Simulation summary

When K6Ta5V5O28 in #8 (ion: Cu, by: interstitial, directions: 1) is calculated with a learned potential (on structures that it relaxed and DFT didn't), the MLFF-predicted migration energy E_m of Cu_i along the easiest route is 1.79 eV.